We ran HSE06+SOC on NiSiTe [Pca2₁] and found that its undoped Seebeck coefficient α at room temperature (scattering rate ∝ DOS) is -2 μV/K, its undoped Seebeck coefficient α at 600 K (scattering rate ∝ DOS) is -9 μV/K and its undoped Seebeck coefficient α at 900 K (scattering rate ∝ DOS) is -11 μV/K.